Formula	Symmetry	Theory	Result
Sr2Pd3Sb2	C2/m	r²SCAN	per-atom electron population of the occupied Pd(4d) states 9.5; occupied Pd 4d band centre relative to E_F -2.95 eV; per-atom electron population of the occupied Sb(5s) states 1.7; occupied Sb 5s band centre relative to E_F -9.83 eV; per-atom electron population of the occupied Sb(5p) states 3.9; occupied Sb 5p band centre relative to E_F -3.23 eV
Er3CuSnS7	P6_3	r²SCAN	per-atom electron population of the occupied Er(5d) states 1.8; per-atom electron population of the occupied Cu(3d) states 9.7; occupied Cu 3d band center relative to the valence band maximum -1.75 eV; per-atom electron population of the occupied Sn(5s) states 1.2; occupied Sn 5s band center relative to the valence band maximum -8.71 eV; per-atom electron population of the occupied Sn(5p) states 1.9
Pt3Cu2Zn4	C2/m	r²SCAN	per-atom electron population of the occupied Pt(5d) states 9.3; occupied Pt 5d band centre relative to E_F -3.37 eV; per-atom electron population of the occupied Cu(3d) states 9.8; occupied Cu 3d band centre relative to E_F -2.96 eV; per-atom electron population of the occupied Zn(3d) states 10; occupied Zn 3d band centre relative to E_F -7.53 eV
Mn5Rh6As	Immm	r²SCAN	per-atom electron population of the occupied As(4p) states 3.5; occupied As 4p band centre relative to E_F -5.19 eV
Hf2ZrRu3	P-3m1	r²SCAN	per-atom electron population of the occupied Hf(5d) states 2.8; occupied Hf 5d band centre relative to E_F -3.07 eV; per-atom electron population of the occupied Zr(4d) states 2.9; occupied Zr 4d band centre relative to E_F -3.06 eV; per-atom electron population of the occupied Ru(4d) states 7.4; occupied Ru 4d band centre relative to E_F -2.89 eV
CeIrSn	P-62m	r²SCAN	per-atom electron population of the occupied Ce(5d) states 2.4; occupied Ce 5d band centre relative to E_F -2.70 eV; per-atom electron population of the occupied Ce(4f) states 1.1; occupied Ce 4f band centre relative to E_F -0.79 eV; per-atom electron population of the occupied Ir(5d) states 8.0; occupied Ir 5d band centre relative to E_F -2.68 eV
LaBN	Cmcm	r²SCAN	per-atom electron population of the occupied N(2p) states 3.9; occupied N 2p band centre relative to E_F -3.82 eV
CsMoCl6	R3m	r2SCAN+U+rVV10	per-atom electron population of the occupied Cs(5p) states 6.0; occupied Cs 5p band center relative to the valence band maximum -6.20 eV; per-atom electron population of the occupied Mo(4d) states 4.4; per-atom electron population of the occupied Cl(3p) states 5.4; occupied Cl 3p band center relative to the valence band maximum -1.95 eV
Y6Rh2In	Immm	r²SCAN	per-atom electron population of the occupied In(5p) states 2.6; occupied In 5p band centre relative to E_F -1.74 eV
Li2Ti2(PO4)3	Pbcn	r2SCAN+U	per-atom electron population of the occupied Ti(3d) states 2.0; occupied Ti 3d band center relative to the valence band maximum -5.19 eV; per-atom electron population of the occupied P(3p) states 1.0; occupied P 3p band center relative to the valence band maximum -7.89 eV; per-atom electron population of the occupied O(2p) states 5.1; occupied O 2p band center relative to the valence band maximum -5.59 eV
Ba8Au2Ga	Cm	r²SCAN	per-atom electron population of the occupied Ba(5p) states 6.0; occupied Ba 5p band centre relative to E_F -14.58 eV; per-atom electron population of the occupied Au(5d) states 9.8; occupied Au 5d band centre relative to E_F -4.58 eV; per-atom electron population of the occupied Ga(4s) states 1.8; occupied Ga 4s band centre relative to E_F -5.54 eV
Sc3SiC	P4/mbm	r²SCAN	per-atom electron population of the occupied Sc(3d) states 1.8; occupied Sc 3d band centre relative to E_F -2.59 eV; per-atom electron population of the occupied Si(3p) states 3.4; occupied Si 3p band centre relative to E_F -2.70 eV; per-atom electron population of the occupied C(2p) states 3.5; occupied C 2p band centre relative to E_F -3.04 eV
NbCo4Ga	F-43m	r²SCAN	per-atom electron population of the occupied Ga(4p) states 2.7; occupied Ga 4p band centre relative to E_F -3.91 eV
RbAgBiBr6	C2	r2SCAN+rVV10	per-atom electron population of the occupied Bi(6p) states 2.0; per-atom electron population of the occupied Br(4p) states 5.4; occupied Br 4p band center relative to the valence band maximum -1.66 eV
Ca2AsN3	Cmce	r²SCAN	per-atom electron population of the occupied As(4s) states 0.7; occupied As 4s band center relative to the valence band maximum -11.27 eV; per-atom electron population of the occupied As(4p) states 1.5; occupied As 4p band center relative to the valence band maximum -5.02 eV; per-atom electron population of the occupied N(2p) states 4.5; occupied N 2p band center relative to the valence band maximum -2.21 eV
La2Ir3AgGe4	P-4m2	r²SCAN	per-atom electron population of the occupied La(5d) states 2.1; occupied La 5d band centre relative to E_F -2.70 eV; per-atom electron population of the occupied La(4f) states 0.2; occupied La 4f band centre relative to E_F -1.91 eV; per-atom electron population of the occupied Ir(5d) states 8.1; occupied Ir 5d band centre relative to E_F -2.74 eV
BaPtGe2Si	I4mm	r²SCAN	per-atom electron population of the occupied Ge(4p) states 2.9; occupied Ge 4p band centre relative to E_F -3.39 eV; per-atom electron population of the occupied Si(3p) states 2.9; occupied Si 3p band centre relative to E_F -3.38 eV
La6TeO12	R-3	r²SCAN	per-atom electron population of the occupied Te(5p) states 1.3; occupied Te 5p band center relative to the valence band maximum -4.70 eV; per-atom electron population of the occupied O(2p) states 4.8; occupied O 2p band center relative to the valence band maximum -1.39 eV
ScRuIn5	P4/mmm	r²SCAN	per-atom electron population of the occupied Sc(3d) states 2.0; occupied Sc 3d band centre relative to E_F -1.76 eV; per-atom electron population of the occupied Ru(4d) states 7.6; occupied Ru 4d band centre relative to E_F -1.90 eV; per-atom electron population of the occupied In(5s) states 1.1; occupied In 5s band centre relative to E_F -5.89 eV
Sr3In3Al2	Cmcm	r²SCAN	per-atom electron population of the occupied In(5s) states 1.3; occupied In 5s band centre relative to E_F -5.54 eV; per-atom electron population of the occupied In(5p) states 2.7; occupied In 5p band centre relative to E_F -1.91 eV; per-atom electron population of the occupied Al(3p) states 2.5; occupied Al 3p band centre relative to E_F -2.34 eV
Y2TiZnAs2O2	P-4m2	r²SCAN	per-atom electron population of the occupied As(4s) states 1.6; occupied As 4s band centre relative to E_F -11.98 eV; per-atom electron population of the occupied As(4p) states 4.1; occupied As 4p band centre relative to E_F -3.75 eV; per-atom electron population of the occupied O(2p) states 4.9; occupied O 2p band centre relative to E_F -5.09 eV
La8CuMn7O24	P4/mmm	r2SCAN+U	per-atom electron population of the occupied Mn(3d) states 4.9; occupied Mn 3d band centre relative to E_F -4.81 eV; per-atom electron population of the occupied O(2p) states 5.0; occupied O 2p band centre relative to E_F -4.61 eV
LaIr2P	P6222	r²SCAN	per-atom electron population of the occupied P(3p) states 3.4; occupied P 3p band centre relative to E_F -5.12 eV
LaRu2SiP	I4mm	r²SCAN	per-atom electron population of the occupied Si(3p) states 2.6; occupied Si 3p band centre relative to E_F -3.70 eV; per-atom electron population of the occupied P(3p) states 3.4; occupied P 3p band centre relative to E_F -4.75 eV